First-principles data

We ran DFT (r2SCAN) on Np2Na2O7 [P21/c] and found that its electron effective mass along b is 1.1 m_0 and its c-axis electron effective mass is 1.3 m_0.
We ran DFT (r2SCAN) on Cs2TeF6 [P-3m1] and found that its electron eff. mass (ab plane) is 1.7 m_0 and its c-axis electron effective mass is 16 m_0.